compound	symmetry	theory	remark	D(E) averaged from about 0.2 eV below to about 0.2 eV above E_F [states/eV per atom]	spin polarisation of the electronic states near the Fermi level [%]	maximum site-projected spin moment [μB]
HgMn3S3Te	No. 25	optB86b-vdW	not the ground state	0.283	-37.62	4.343